{"formula": "andradite garnet Ca3Fe2Si3O12", "xc": "r2SCAN+U", "calculated energy gap [eV]": 2.85}
{"formula": "La2Ir3Sn5", "sg": "#36", "xc": "r²SCAN", "calculated energy gap [eV]": 0.00}
{"formula": "Ca2FeTaO6", "sg": "#11", "xc": "r2SCAN+U", "B0 [GPa]": 173}
{"formula": "La5Pt2As", "sg": "#140", "xc": "r²SCAN", "average QTAIM atomic volume of La [Å3]": 25.1, "average QTAIM atomic volume of Pt [Å3]": 32.1, "average QTAIM atomic volume of As [Å3]": 35.6}